crystal  symmetry  system  measured  functional  static dielectric constant κ
KGaSbH  R3m  -  -  r2SCAN meta-GGA  10.6
SrTaSbO₆  P3̄1c  -  -  r2SCAN meta-GGA  12.3
geikielite (MgTiO3)  R-3  +3% biaxial strain in the (11-20) plane, other dimensions held  unstrained MgTiO3 (R-3): static permittivity = 16 (microwave circulator material)  DFT (PBEsol)  22.4
Ba₂Ga₆O₁₁  Pnnm  -  -  r2SCAN meta-GGA  12.4
Y4O4Se3  Amm2  -  -  r2SCAN meta-GGA  23.4
LuMgAuS₃  R3m  -  -  HSEsol  8.6
perovskite potassium trifluorozincate  Pm3̄m  -  static permittivity = 8.85  HSE06 hybrid DFT  9.3
Ag₃TaSe₃S  R3m  -  -  r2SCAN and r2SCAN+rVV10  5.4